When the ordered Ca₃As₁.₅P₀.₅ (001) surface (space group P2₁/c) (a half-occupied layer of Ca₂As₂ termination above 2 Ca, AsP, 2 Ca and Ca₂As₂, from the bulk band edges) is calculated with r²SCAN+rVV10, the surface ionisation energy is 3.66 eV.
We ran HSE06 on a (001)-oriented surface of Sr₃SiO₅ (tristrontium silicate) (space group P4/ncc) (a half-occupied layer of Sr termination above O, from the bulk band edges) and found that its surface ionisation energy is 2.82 eV.
When a two-dimensional crystal of ordered HfS₁.₇₅Se₀.₂₅ is calculated with PBEsol, the ionisation energy is 6.07 eV.
In experiments on CuSbS2 (Pnma), the surface ionisation energy is 4.98 eV (surface cleaned in vacuo, no thermal treatment, Sb- and S-rich surface, XPS). When a (102)-oriented surface of CuSbS₂ (copper antimony disulfide) (space group C2/c) is calculated with r²SCAN+rVV10, the surface ionisation energy is 5.30 eV.
When the ordered Sr₀.₅Ca₀.₅ZnSi (112̄0) surface (space group P3̄m1) (10.5 Å film) is calculated with HSE06, the surface ionisation energy is 3.66 eV.
When the Zn₂MgS₃ (110) surface (space group Cmc2₁) (MgZnS₂ termination above Zn₂S₂, from the bulk band edges) is calculated with HSE06, the surface ionisation energy is 6.75 eV.
We ran LDA on a two-dimensional crystal of Sc₂Se₃ (scandium(III) selenide) (two layers, turned 180°, Se over a deeper Se) and found that its ionisation energy is 6.44 eV.
We ran r²SCAN+rVV10 on the BiN₂F₃ (104̄) surface (space group P2₁/m) (3 F (out of BiN₂F₃) termination above BiN₂ (out of BiN₂F₃) and BiN₂F₃, from the bulk band edges) and found that its surface ionisation energy is 8.18 eV.
We ran r²SCAN+rVV10 on the ScCuBaTe₃ (001) surface (space group Cmcm) (a half-occupied layer of BaCuTe termination above Te, from the bulk band edges) and found that its surface ionisation energy is 4.14 eV.
We ran HSE06 on the ZrP₂S₆ (201) surface (space group P4₂/m) (S termination above S, from the bulk band edges) and found that its surface ionisation energy is 6.67 eV.
We ran HSE06 on the CuLaBaS₃ (100) surface (space group Pnma) (S termination above S (out of LaS), La (out of LaS) and Cu, from the bulk band edges) and found that its surface ionisation energy is 7.16 eV.
When the SrZnC₂O₆ (0001) surface (space group R3̄) (a half-occupied layer of Zn termination above CO₃, from the bulk band edges) is calculated with HSE06, the surface ionisation energy is 7.69 eV.